{"compound": "Ca2SnSb2", "space_group": "Immm, no. 71", "method": "HSE06", "density of states within about 0.2 eV of the Fermi level [states/eV per atom]": 0.272}
{"compound": "Sc4PtNi2Al", "space_group": "R-3m, no. 166", "system": "(0001)-plane biaxial strain: -1%", "method": "SG4", "density of states within about 0.2 eV of the Fermi level [states/eV per atom]": 0.688, "energy relative to the unstrained cell [meV/atom]": 2.189, "mean in-plane stress, positive in tension [GPa]": -2.044}
{"compound": "CrB-type niobium monoboride", "space_group": "Cmcm, no. 63", "system": "(010)-plane biaxial strain: +4.5%", "method": "optB86b-vdW", "density of states within about 0.2 eV of the Fermi level [states/eV per atom]": 0.241, "mean Fermi velocity [10⁵ m/s]": 5.088, "energy relative to the unstrained cell [meV/atom]": 80.78, "mean in-plane stress, positive in tension [GPa]": 23.26}
{"compound": "orthorhombic chromium monoboride", "system": "+1.5% shear deformation between [001] and [100]", "method": "r²SCAN", "density of states within about 0.2 eV of the Fermi level [states/eV per atom]": 0.604, "mean Fermi velocity [10⁵ m/s]": 3.609, "energy relative to the unstrained cell [meV/atom]": 1.721, "shear stress [GPa]": 4.478}
{"compound": "Ag5Sn", "space_group": "C2/m, no. 12", "system": "(100) surface, d_slab = 9.5 Å", "method": "mBEEF", "remark": "doubtful", "density of states within about 0.2 eV of the Fermi level [states/eV per atom]": 0.345}
{"compound": "TiMn2Si", "space_group": "Fm-3m, no. 225", "method": "r2SCAN+rVV10", "remark": "doubtful", "density of states within about 0.2 eV of the Fermi level [states/eV per atom]": 0.641, "mean Fermi velocity [10⁵ m/s]": 2.522, "spin polarisation near the Fermi level [%]": -99.55, "largest spin moment on one atom [μB]": 1.360}
{"compound": "ordered ScZn2.5Cd0.5", "space_group": "Amm2, no. 38", "method": "PBEsol", "density of states within about 0.2 eV of the Fermi level [states/eV per atom]": 0.477}
{"compound": "RuAu5", "space_group": "C2/m", "method": "N12", "density of states within about 0.2 eV of the Fermi level [states/eV per atom]": 0.581}
{"compound": "MgRh6Cu", "space_group": "C2/m, no. 12", "method": "r²SCAN", "density of states within about 0.2 eV of the Fermi level [states/eV per atom]": 0.914}
{"compound": "La6Ag5Al", "system": "(010)-oriented slab, slab thickness ca. 8 Å, Miller indices {110} in the underlying cubic lattice, Au substitution at the outermost Ag positions", "method": "r²SCAN", "density of states within about 0.2 eV of the Fermi level [states/eV per atom]": 0.868}
{"compound": "ordered Ge0.125Si0.875", "space_group": "R-3m, no. 166", "system": "(0001)-plane biaxial strain: +1.6%", "method": "LDA", "density of states within about 0.2 eV of the Fermi level [states/eV per atom]": 0.452, "energy relative to the unstrained cell [meV/atom]": 5.661, "mean in-plane stress, positive in tension [GPa]": 2.534}
{"compound": "Sn3Be2Se4Te", "space_group": "R3m, no. 160", "system": "lattice parameters set to Cd3Be2Se4Te values", "method": "HISS", "density of states within about 0.2 eV of the Fermi level [states/eV per atom]": 0.213}
{"compound": "BaPd4Ge4", "space_group": "I4/m, no. 87", "method": "r²SCAN", "density of states within about 0.2 eV of the Fermi level [states/eV per atom]": 0.299}
{"compound": "PdPt2Bi2", "space_group": "R-3m", "system": "-1% biaxial strain in the (0001) plane", "method": "r²SCAN", "density of states within about 0.2 eV of the Fermi level [states/eV per atom]": 0.397, "energy relative to the unstrained cell [meV/atom]": 2.258, "mean in-plane stress, positive in tension [GPa]": -1.645}
{"compound": "FeCo3Ga2", "space_group": "P4/mmm, no. 123", "system": "(110) surface, d_slab = 4.0 Å", "method": "PBEsol", "density of states within about 0.2 eV of the Fermi level [states/eV per atom]": 1.270, "spin polarisation near the Fermi level [%]": -59.92, "largest spin moment on one atom [μB]": 2.708}
{"compound": "La3C2", "space_group": "P-3m1, no. 164", "method": "PBEsol", "density of states within about 0.2 eV of the Fermi level [states/eV per atom]": 0.500, "shear modulus (Hill average) [GPa]": 15.60, "Young's modulus (Hill average) [GPa]": 41.21, "elastic constant C11 [GPa]": 103.1, "elastic constant C12 [GPa]": 36.42, "elastic constant C13 [GPa]": 11.60}